Calculated properties

Task: estimate the r²SCAN+rVV10 and r²SCAN result for CdZnSe2 (space group P-4m2).
Answer: frequency of the strongest IR mode 179 cm⁻¹, infrared intensity I$_{IR}$ of the strongest IR-active phonon 300 km/mol, infrared intensity sum 666 km/mol and maximum polar-mode LO frequency ω$_{LO}$ 232 cm⁻¹

Task: estimate the r²SCAN+rVV10 result for mitrofanovite Pt$_3$Te$_4$.
Answer: average phonon frequency of the Pt atoms 122 cm⁻¹ and average phonon frequency of the Te atoms 129 cm⁻¹

Task: estimate the r2SCAN result for Cu2MgIn2S5 (space group Cm).
Answer: electron Fröhlich coupling constant 0.285, binding energy of the electron polaron 10 meV, effective mass of the electron polaron 0.15 mₑ, valence-band Fröhlich constant 0.834, hole polaron stabilization energy 31 meV and m$_{pol}$ (holes) 1.0 mₑ

Q: What does DD-RSH-CAM give for a selenium vacancy defect in MgAl$_2$Se$_4$ (space group R$\bar{3}$m, no. 166) (on the 6c site with fractional coordinates (0, 0, 0.3)) (remark: further charges may be stable)?
A: The (+2/+1) thermodynamic transition level above the valence band edge is 1.15 eV, the (+2/+1) thermodynamic transition level below the conduction band edge is 1.54 eV, the (+1/0) thermodynamic transition level above the valence band edge is 1.19 eV and the donor ionization energy (+1/0) is 1.50 eV.

Task: estimate the r2SCAN result for Yb on La's site in amorphous La2O3 (mean over sites, Fermi level at the valence band's top, against fcc Yb and double hcp La) (remark: the same calculation in HSE06 failed its lab check; a learned potential made the glass).
Answer: ΔE$_f$ (charge state -1) 3.61 eV

Task: estimate the r2SCAN result for CaLaRu$_2$Ge$_2$ (space group P4mm, no. 99).
Answer: interband ε$_2$ at 0.5 eV 12, interband ε$_2$ at 0.75 eV 14, interband ε$_2$ at 1 eV 17, interband ε$_2$ at 1.25 eV 25, interband ε$_2$ at 1.5 eV 22 and interband ε$_2$ at 2 eV 21

Q: What does r²SCAN+U give for SrCo$_2$GeO$_6$ (space group I4mm, no. 107)?
A: The magnetic moment is 0.00 μ_B/atom.

Q: What does DD-RSH-CAM give for a titanium self-interstitial in Ga$_4$TiO$_8$ (space group C2/m, no. 12)?
A: The (+3/+2) thermodynamic transition level above the valence band edge is 4.54 eV and the (+3/+2) thermodynamic transition level below the conduction band edge is 1.31 eV.

Q: What does r2SCAN give for ZrMoSi (space group Pnma, no. 62)?
A: The unscreened free-carrier plasma energy ħω_p is 3.03 eV, the lowest bare plasma energy over all polarisations is 2.66 eV, the position of the lowest plasmon resonance is 19.77 eV, the solar absorptivity of the opaque material is 44 %, the daylight transmission at 10 nm thickness is 19 % and the spectral extent of optical hyperbolicity is 0.00 eV.

Task: estimate the HSE06 result for NaBa$_4$B$_3$N$_6$ (space group Im$\bar{3}$m, no. 229).
Answer: calculated bandgap energy 3.21 eV

Q: What does LDA give for WCo (space group Pmma, no. 51)?
A: The average DOS within approximately ±0.4 eV of the Fermi level is 0.911 states/eV per atom.

Task: estimate the r²SCAN+rVV10 result for Sc4SnBiTe2 (space group P2/m).
Answer: real part of the relative permittivity at 633 nm 5.3 and imaginary part of the dielectric function at 633 nm 13

Task: estimate the MACE-MPA-0 (machine-learned potential) result for BaTiAs$_2$O$_8$ (space group P$\bar{3}$, no. 147) ((0001) plane strained biaxially by +3%).
Answer: E$_{strain}$ 4.608 meV atom⁻¹ and mean in-plane normal stress in the tension-positive convention 1.570 GPa

Q: What does PBEsol give for Cu2Al2Se3S (space group Pm)?
A: The polycrystalline longitudinal sound velocity is 2.420 km/s, the isotropic aggregate V$_S$ is 1.310 km/s and the elastic Debye temperature θ$_D$ is 150.6 K.

Q: What does r²SCAN+rVV10 with HSE06 band edges give for a tetragonal Cu$_2$HgSiTe$_4$ (001)/tetragonal BaO$_2$ (001) junction?
A: The valence band offset ΔE$_v$ (positive if lower in BaO$_2$) is 1.90 eV and the conduction band offset ΔE$_c$ (positive if lower in BaO$_2$) is -1.27 eV.

Q: What does r²SCAN with spin–orbit coupling give for BaSrOTe (space group P4/nmm, no. 129)?
A: The electronic band gap at the r2SCAN+SOC level is 1.83 eV.

Q: What does r²SCAN+U+rVV10 give for CsTl2MoBr6 (space group P21/c)?
A: The d$_{NN}$(Mo–Br) is 2.62 angstrom, the d$_{NN}$(Tl–Br) is 3.20 angstrom and the d$_{NN}$(Cs–Br) is 3.48 angstrom.

Q: What does r²SCAN+rVV10 give for C$_{26}$H$_{18}$Br$_2$Cl$_2$CuN$_4$O$_6$S$_2$ (space group P$\bar{1}$, no. 2)?
A: The mean Bader charge on bromine atoms is -0.06 e and the mean Bader charge on chlorine atoms is -0.25 e.

Q: What does r2SCAN give for Ni$_9$AlB$_8$ (space group Cmcm, no. 63)?
A: The Ni 3d partial density of states at the Fermi level per eV per Ni atom is 0.65, the Al 3p partial density of states at the Fermi level per eV per Al atom is 0.15 and the B 2p partial density of states at the Fermi level per eV per B atom is 0.23.

Q: What does r2SCAN give for Y$_2$AuIn (space group Fm$\bar{3}$m, no. 225)?
A: The intraband plasma frequency is 3.92 eV, the rms electron group velocity at E$_F$ is 5.58 ×10⁵ m/s and the interconnect figure of merit ρλ is 18.9 ×10⁻¹⁶ Ω m².

Q: What does r2SCAN give for Cu$_4$AuGa (space group Pmmn, no. 59)?
A: The single-crystal elastic constant C44 is 23.3 GPa, the single-crystal elastic constant C55 is 71.4 GPa and the single-crystal elastic constant C66 is 68.2 GPa.

Q: What does r2SCAN give for TmAgPb (space group P$\bar{6}$2m, no. 189)?
A: The wavelength of the dip in reflectivity is 660 nm and the reflectance at the dip minimum is 49 %.

Q: What does r²SCAN+rVV10 and r²SCAN give for Cd3ZnTe4 (space group P-43m)?
A: The largest longitudinal component of the piezoelectric stress tensor in any direction is 0.07 C m⁻², the piezoelectric coefficient d$_{33}$ maximized over crystal orientation is 1.7 pC/N, the maximum piezoelectric strain constant in shear is 2.9 pC/N, the magnitude of the piezoelectric charge constant under hydrostatic pressure is 0.0 pC/N, the piezoelectric voltage constant g$_{33}$ maximized over crystal orientation is 18.2 mV m/N and the maximum k_t² is 0.1 %.

Q: What does vdW-DF3-opt2 give for B1 hafnium nitride (strained +5.4% in shear between [001] and [110])?
A: The lowest zone-center optical phonon frequency (negative if imaginary) is 490.9 cm⁻¹.